Calculated properties

r²SCAN+rVV10 run on Mn2B (I4/mcm) finished: computed Eg = 0.00 eV [lab value: Mn2B (phase not stated): band gap = 0 eV (a metal, no gap)]
HSE06 hybrid DFT run on MnAl2Sb2(PO4)6 (R-3) finished: max abs(m) in Mn atomic spheres = 4.44 μ_B
r²SCAN+rVV10 run on Mg2AtBr3 (P-3m1) finished: energy above the convex hull = 19 meV per atom, density ρ = 4.64 g/cm³, ΔEf with SOC = -1.461 eV atom⁻¹
r2SCAN meta-GGA run on BaRuO4Br (C2/m) finished: energy above the convex hull = 95 meV per atom, cohesive energy of the solid = 4.53 eV atom⁻¹, density ρ = 3.84 g/cm³